crystal	space group	method	remark	result
Sn3GeS4	Pm, monoclinic	r2SCAN+rVV10	-	stiffness matrix element C44 26.6 GPa; stiffness matrix element C55 24.9 GPa; stiffness matrix element C66 38.5 GPa; stiffness matrix element C15 -0.7 GPa; stiffness matrix element C25 1.6 GPa; stiffness matrix element C35 0.7 GPa
La2YPd2AgIn3	Amm2	r2SCAN	-	stiffness matrix element C44 30.0 GPa; stiffness matrix element C55 37.9 GPa; stiffness matrix element C66 46.9 GPa
SnAuRh2	Fm-3m, cubic	r2SCAN	-	stiffness matrix element C11 232 GPa; stiffness matrix element C12 175 GPa; stiffness matrix element C44 76.7 GPa
YCr2B6	Immm	r2SCAN	-	stiffness matrix element C44 212 GPa; stiffness matrix element C55 207 GPa; stiffness matrix element C66 207 GPa
AgAsSe3F6	C2/m, monoclinic	r2SCAN+rVV10	elastically unstable	stiffness matrix element C11 56.3 GPa; stiffness matrix element C12 11.3 GPa; stiffness matrix element C13 19.9 GPa; stiffness matrix element C22 44.7 GPa; stiffness matrix element C23 24.5 GPa; stiffness matrix element C33 43.2 GPa
Al5Ir4Ta	P4/mmm, tetragonal	r2SCAN	-	stiffness matrix element C11 423 GPa; stiffness matrix element C12 126 GPa; stiffness matrix element C13 154 GPa; stiffness matrix element C33 325 GPa; stiffness matrix element C44 146 GPa; stiffness matrix element C66 114 GPa
Bi2MgSrBa	Cmc2_1, orthorhombic	r2SCAN+rVV10	-	stiffness matrix element C44 14.4 GPa; stiffness matrix element C55 25.4 GPa; stiffness matrix element C66 32.4 GPa
PdY2Se	Cmcm, orthorhombic	r2SCAN	-	stiffness matrix element C11 128 GPa; stiffness matrix element C12 49.0 GPa; stiffness matrix element C13 73.6 GPa; stiffness matrix element C22 128 GPa; stiffness matrix element C23 73.2 GPa; stiffness matrix element C33 113 GPa
V2O5	C2/m	r2SCAN+rVV10	-	stiffness matrix element C44 34.2 GPa; stiffness matrix element C55 43.6 GPa; stiffness matrix element C66 47.8 GPa; stiffness matrix element C15 9.1 GPa; stiffness matrix element C25 -3.8 GPa; stiffness matrix element C35 -3.1 GPa
Ga2Rh2CoMnTi2	P-4m2, tetragonal	r2SCAN	-	stiffness matrix element C11 287 GPa; stiffness matrix element C12 67.8 GPa; stiffness matrix element C13 143 GPa; stiffness matrix element C33 185 GPa; stiffness matrix element C44 112 GPa; stiffness matrix element C66 42.3 GPa
Sc6P2Se3S	C2/m, monoclinic	r2SCAN	-	stiffness matrix element C44 88.3 GPa; stiffness matrix element C55 56.2 GPa; stiffness matrix element C66 49.9 GPa; stiffness matrix element C15 16.7 GPa; stiffness matrix element C25 -9.2 GPa; stiffness matrix element C35 -8.0 GPa
Al2W3O12	Pbcn	r2SCAN	-	stiffness matrix element C11 87.5 GPa; stiffness matrix element C12 16.4 GPa; stiffness matrix element C13 11.8 GPa; stiffness matrix element C22 145 GPa; stiffness matrix element C23 49.0 GPa; stiffness matrix element C33 135 GPa
Ba4GeSi	R-3m, rhombohedral	r2SCAN	-	stiffness matrix element C11 37.2 GPa; stiffness matrix element C12 12.7 GPa; stiffness matrix element C13 17.0 GPa; stiffness matrix element C33 32.9 GPa; stiffness matrix element C44 16.5 GPa; stiffness matrix element C14 6.0 GPa
Pd4Y3Ge4	Immm, orthorhombic	r2SCAN	-	stiffness matrix element C11 196 GPa; stiffness matrix element C12 87.5 GPa; stiffness matrix element C13 76.2 GPa; stiffness matrix element C22 214 GPa; stiffness matrix element C23 71.3 GPa; stiffness matrix element C33 213 GPa
Al12Zn4Ca14O35	F23, cubic	r2SCAN	-	stiffness matrix element C11 186 GPa; stiffness matrix element C12 86.7 GPa; stiffness matrix element C44 56.6 GPa
Al2ZnPt5	Cmmm, orthorhombic	r2SCAN	-	stiffness matrix element C11 304 GPa; stiffness matrix element C12 186 GPa; stiffness matrix element C13 182 GPa; stiffness matrix element C22 326 GPa; stiffness matrix element C23 164 GPa; stiffness matrix element C33 326 GPa